Calculated properties

Calculations on Ba3Pt2Au in Cmmm with r2SCAN yield an elastic tensor component C44 of 15.7 GPa, an elastic tensor component C55 of 14.8 GPa and an elastic tensor component C66 of 22.1 GPa.
With rVV10, we obtain for an atomically thin sheet of PbMn2Br6 in C2/m (2 layers) a cleaving energy of 0.25 J m⁻².
With r2SCAN+rVV10, we obtain for Cs2AgRuCl6 in P-3m1 a mean atomic volume of 27.4 Å³/atom.
With r2SCAN, we obtain for CoCuP in P4/nmm a plasma energy ħω_p of 4.26 eV, a root mean square (RMS) electron velocity on the Fermi surface of 3.58 ×10⁵ m/s, a ρ0λ product of 11.0 ×10⁻¹⁶ Ω m², a minimum plasma frequency of 3.42 eV, a highest plasma frequency ωp in any direction of 4.62 eV and a product of bulk resistivity and mean free path (ρ0λ) along the optimal axis of 9.82 ×10⁻¹⁶ Ω m².
Calculations on VTiNbS6 in Cm (-1.5% uniaxial strain along [010]) with LDA yield a net magnetic moment μ of 0.00 Bohr magnetons per atom.
Calculations on NiSiP2 in P-4m2 (+1% biaxial strain in the (001) plane) with r2SCAN yield a N(E) within ~0.2 eV of EF of 0.419 states/eV per atom, a mean Fermi speed of 5.118 10⁵ m/s, a strain energy per atom of 1.398 meV/atom and a half-trace of the in-plane stress tensor (compression negative) of 1.177 GPa.
Calculations on electron transport in CaCl2·6H2O in P321 with HSE06 + SOC yield a thermopower S with 1e+18 carriers/cm³ at 600 K of -483 uV/K, a thermopower S with 1e+19 carriers/cm³ at 600 K of -288 uV/K and a thermopower S with 1e+20 carriers/cm³ at 600 K of -117 uV/K.
Calculations on LaPd4In6 in I-42m with r2SCAN yield a minimum palladium–indium bond distance d_min of 2.65 Å and a minimum lanthanum–palladium bond distance d_min of 3.30 Å.
Calculations on Lu4NiGa12 in Im-3m with r2SCAN yield a mean atomic volume of 17.4 Å³/atom.
With r2SCAN+rVV10 shifted to the HSE06 gap, we obtain for C13H12N2O in P-1 a refractive index n (λ → ∞) of 1.83, an electronic contribution to the dielectric constant of 3.35, an index of refraction n for 589 nm light of 1.89, a static electronic birefringence of 0.446, a Δn(589 nm) of 0.519 and a V-number of 18.
Calculations on ordered Zn2Ga0.5Al0.5AsSe2 in P2 with G₀W₀@r2SCAN (with r2SCAN's spin-orbit coupling added) yield a calculated direct bandgap Eg,dir (G0W0 with SOC) of 2.17 eV and a calculated energy of the minimum direct gap above Eg in G₀W₀ with SO coupling of 0.00 eV.
Calculations on RbBaSnNbO6 in P4/nmm with r2SCAN yield a crystallographic density Dx of 6.44 g/cm3, an energy relative to competing phases of 5 meV/atom and a cohesion energy of 5.56 eV/atom.
With r2SCAN+U, we obtain for CuCdGe2O6 in C2/c a principal EFG component Vzz at the Cu site of 16.3 ×10²¹ V/m², an asymmetry parameter of the electric field gradient at Cu of 0.07, a magnitude of e²qQ/h at the Cu site of 86.7 MHz, a position of the highest-frequency peak in the copper NQR spectrum of 43.4 MHz, a principal EFG component Vzz at the Cd site of -5.09 ×10²¹ V/m² and an asymmetry parameter of the electric field gradient at Cd of 0.60.
Calculations on a-Ge0.12Si0.28Sb0.14Se0.46 with r2SCAN+rVV10 (remark: a learned potential made the glass) yield a dens. of 4.070 g/cm3, a Young's modulus of 27.585 GPa, a CN_avg of 2.950, an average distance between bonded atoms of 2.432 Å and a ΔEf of -0.186 eV/atom.
Calculations on C2H6O6P2Pu in P21/c with r2SCAN+rVV10 yield an absolute value of the spin moment μS at the Pu site (SOC included) of 3.37 μ_B and a net spin moment with SOC of 3.84 μB per formula unit.
Calculations on Zr4CoBi in P21/m with r2SCAN yield a real permittivity ε′ at 633 nm of 7.1 and an imaginary part of the dielectric function at 633 nm of 22.